DFT results

crystal  symmetry  case  functional  remark  result
HgBeSe2  I-42d  -  r²SCAN  -  linear pressure coefficient of Eg 46.0 meV/GPa; calculated V(dE_g/dV) -2.91 eV; calculated aV (lowest direct gap) -2.91 eV; bulk modulus (K) 63.2 GPa
PaFeRbO₅  C2/c  -  HSE  -  largest magnitude of the magnetisation integrated over one Fe-centred atomic sphere 3.13 Bohr magnetons
ZnInGaO4  R3m  P on Zn's site, in the growth that favours it most  r²SCAN with HSE06 band edges  further charges may be stable  formation energy at the VBM for charge state +3 -7.25 eV
Au₂TaMg  I4/mmm  -  vdW-DF-cx  -  DOS near EF (about ±0.2 eV) 0.552 states/eV per atom; Fermi velocity averaged over the Fermi surface 4.822 10⁵ m/s
Ga₂SiSe  I4̄2d  point defect F_{Se}  HSE  -  (+1/-1) defect level above the top of the valence band 1.08 eV; (+1/-1) defect level below the bottom of the conduction band 0.67 eV
Y2Zr4Al3N3  C2/c  -  r²SCAN  -  N 2p electron count per atom (filled states) 4.0; EF-referenced center of mass of the occupied N 2p partial DOS -4.85 eV
PdCuZnGa  F-43m  -  r²SCAN  -  average Bader volume per Pd atom 17.2 Å3; average Bader volume per Cu atom 12.5 Å3; average Bader volume per Zn atom 11.6 Å3; average Bader volume per Ga atom 12.9 Å3
Fe₄WV  P3̄m1  -  r²SCAN  -  magnetic moment per atom 1.21 μB per atom
V₂AgF₁₂  P1̄  -  r²SCAN+rVV10  -  mean Bader effective charge QB of Ag 1.37 e; mean Bader effective charge QB of V 2.62 e; mean Bader effective charge QB of F -0.55 e
Ba2RhCu  P63/mmc  -  r²SCAN+rVV10  -  interband ε2 at 0.5 eV 50; interband ε2 at 0.75 eV 34; interband ε2 at 1 eV 24; interband ε2 at 1.25 eV 12; interband ε2 at 1.5 eV 11; interband ε2 at 2 eV 11
Ti₆NS₂  C2/m  -  r²SCAN  -  N(EF) 0.63 per eV per atom
YBi2ScO6  R3  -  r²SCAN  signs depend on the cell's orientation  piezoelectric charge constant (d11) -20.7 pC/N; piezoelectric charge constant (d14) -33.5 pC/N; piezoelectric charge constant (d15) -153 pC/N; piezoelectric charge constant (d22) -66.8 pC/N; piezoelectric charge constant (d31) -13.2 pC/N; piezoelectric charge constant (d33) -19.5 pC/N
Ti2CuZn  Fm-3m  -  r²SCAN  -  volume per atom 14.9 A^3/atom
BeBr2  Ibam  -  r²SCAN+D3(BJ)  -  lowest zone-centre optic mode frequency (negative when imaginary) 51.64 cm⁻¹; orientation-averaged phonon thermal conductivity at 300 K 2.955 W/m·K; average lattice thermal conductivity of the isotopically pure crystal at 300 K 2.991 W/m·K
ramsdellite titanium(IV) oxide  Pnma  -  r²SCAN  -  vibrational Helmholtz energy A_vib at 50 K 73 meV per atom; vibrational Helmholtz energy A_vib at 100 K 72 meV per atom; vibrational Helmholtz energy A_vib at 200 K 66 meV per atom; vibrational Helmholtz energy A_vib at 298 K 52 meV per atom; vibrational Helmholtz energy A_vib at 600 K -24 meV per atom; vibrational Helmholtz energy A_vib at 1000 K -179 meV per atom
Ga₂InIr₃  P4/mmm  -  r²SCAN  -  bulk modulus K 224 GPa